Simulation summary

Calculations on C10H16O4S2 (P-1) with r²SCAN+rVV10 yield an energy above hull (E$_{hull}$) of 146 meV per atom, a cohesive energy of 4.46 eV/atom and a calculated density of 1.55 g/cm3. Calculations on Ag$_{5}$Br$_{2}$F$_{3}$ (C2/m, No. 12) with DFT-r2SCAN yield an energy above hull (E$_{hull}$) of 0.0 meV per atom, a cohesive energy of 2.85 eV/atom and a calculated density of 6.86 g/cm3. With DFT-r2SCAN, we obtain for NaLi2RuF6 (R3, No. 146) an energy above hull (E$_{hull}$) of 58 meV per atom, a cohesive energy of 4.19 eV/atom and a calculated density of 3.70 g/cm3. Calculations on indium fluoride (InF$_{3}$) (Pm$\bar{3}$m, No. 221) with DFT-r2SCAN yield an energy above hull (E$_{hull}$) of 18 meV per atom, a cohesive energy of 4.05 eV/atom and a calculated density of 4.03 g/cm3. Measurements on InF3 (R-3c) find a cohesive energy of 4.31 eV per atom (heats of formation). Measurements on InF3 (hexagonal, R-3c) find a density of 4.39 g/cm³ (298 K). Calculations on copper magnesium oxide (CuMg$_{31}$O$_{32}$) (Pm$\bar{3}$m, No. 221) with DFT-r2SCAN yield an energy above hull (E$_{hull}$) of 9 meV per atom, a cohesive energy of 5.20 eV/atom and a calculated density of 3.71 g/cm3. With DFT-r2SCAN, we obtain for ZrCu$_{2}$SeS$_{2}$ (C2/m, No. 12) an energy above hull (E$_{hull}$) of 2 meV per atom, a cohesive energy of 4.64 eV/atom and a calculated density of 4.96 g/cm3. With r²SCAN+U, we obtain for barium dysprosium tungsten oxide (Ba$_{2}$DyWO$_{6}$) (C2/m, No. 12) (remark: 4f levels left out) an energy above hull (E$_{hull}$) of 0.0 meV per atom, a calculated density of 7.97 g/cm3 and a μ$_{net}$ without 4f moments of 0.00 μB per formula unit. Calculations on radium magnesium fluoride (Ra$_{2}$MgF$_{6}$) (I4/mmm, No. 139) with DFT-r2SCAN yield an energy above hull (E$_{hull}$) of 0.0 meV per atom, a cohesive energy of 5.11 eV/atom, a calculated density of 6.91 g/cm3 and a formation energy with SOC of -4.006 eV/atom. With r²SCAN+U, we obtain for lithium manganese oxide (Li$_{5}$Mn$_{6}$O$_{12}$) (P1, No. 1) an energy above hull (E$_{hull}$) of 38 meV per atom and a calculated density of 4.20 g/cm3. With DFT-r2SCAN, we obtain for Ca3PuN4 (C2/m) an energy above hull (E$_{hull}$) of 0.0 meV per atom, a cohesive energy of 4.85 eV/atom, a calculated density of 5.98 g/cm3 and a formation energy with SOC of -1.315 eV/atom. With r²SCAN+rVV10, we obtain for cesium sodium promethium chloride (Cs$_{2}$NaPmCl$_{6}$) (Fm$\bar{3}$m, No. 225) (remark: 4f levels left out) an energy above hull (E$_{hull}$) of 0.0 meV per atom and a calculated density of 3.43 g/cm3. With r²SCAN+rVV10, we obtain for C$_{14}$H$_{18}$O$_{3}$ (P2$_{1}$, No. 4) an energy above hull (E$_{hull}$) of 168 meV per atom, a cohesive energy of 4.75 eV/atom and a calculated density of 1.35 g/cm3. With r²SCAN+U+rVV10, we obtain for rubidium thallium copper bromide (RbTlCuBr$_{4}$) (P2$_{1}$, No. 4) an energy above hull (E$_{hull}$) of 37 meV per atom, a calculated density of 5.09 g/cm3 and a formation energy with SOC of -0.987 eV/atom. With DFT-r2SCAN, we obtain for LaSe$_{2}$F (Cm, No. 8) an energy above hull (E$_{hull}$) of 79 meV per atom, a cohesive energy of 4.91 eV/atom and a calculated density of 5.71 g/cm3. With r²SCAN+rVV10, we obtain for Fr2ScBr5 (P4/mmm) an energy above hull (E$_{hull}$) of 36 meV per atom, a calculated density of 4.60 g/cm3 and a formation energy with SOC of -2.011 eV/atom. Calculations on Tl4Nd3DyS8 (R-3m) with r²SCAN+rVV10 (remark: 4f levels left out) yield an energy above hull (E$_{hull}$) of 4 meV per atom, a calculated density of 6.38 g/cm3 and a formation energy with SOC of -1.656 eV/atom.